DFT results

Within GGA-PBE, hexagonal close-packed magnesium (remark: doubtful) is found to have a c-axis coefficient of thermal expansion (CTE) at room temperature of 28.51 ×10⁻⁶ K⁻¹. In experiments on it, the linear thermal expansion coefficient is 27 10⁻⁶/K (hcp, along c, 288 to 308 K).